{"formula": "WMoSe2S2", "sg": "P-6m2", "xc": "GFN1-xTB (tight binding)", "remark": "doubtful: it relaxed to a cell whose proportions differ from the given one's by over 8%", "volume of the conventional unit cell (6 atoms) [Å³]": 109.0}
{"formula": "BInP2", "sg": "P-4m2, no. 115", "xc": "GGA-PBE", "volume of the conventional unit cell (4 atoms) [Å³]": 72.28}
{"formula": "barium iron bismuth oxide (Ba2FeBiO6)", "sg": "Fm-3m, no. 225", "xc": "MS-B86bl", "remark": "not the ground state", "volume of the conventional unit cell [Å³]": 583.8, "number of formula units Z": 4, "volume per atom [Å³]": 14.59}
{"formula": "Na2BaCdP2", "sg": "Pmc21", "xc": "r2SCAN+rVV10", "volume of the conventional unit cell [Å³]": 301.7, "number of formula units Z": 2}